Calculated properties

r2SCAN+U, at the ground state's structure predicts that Y6Al2SiS14 [P3, no. 143] has a predicted Ce³⁺ 5d level position below the host CBM of 0.46 eV.
PBEsol, at the ground state's structure gives BaCaSiO4 [Pnma, no. 62] a predicted Ce³⁺ 5d level position below the host CBM of 1.13 eV.